Calculations on AgCs3CuLiS2Te [P2_1/m] with HSE06+D3 yield a total magnetic moment of 0.00 μB/formula unit.
With r²SCAN+rVV10, we obtain for BaMnGe [P4/nmm] (remark: other calculations of this phase find no net moment) a total spin moment of 4.05 μB per formula unit.
With r²SCAN, we obtain for Ca2Pd4As3 [I-4m2] a net magnetic moment of 0.00 μB per formula unit.
With r²SCAN+rVV10, we obtain for CsKMnF2Cl4 [I-4m2] (remark: another spin order may be lower) a net moment per formula unit of 3.00 μB.